DD-r²SCANH with spin-orbit coupling run on BiZnO₃ (space group R3) finished: offset of the lowest direct gap above the band gap computed with DD-r²SCANH = 0.75 eV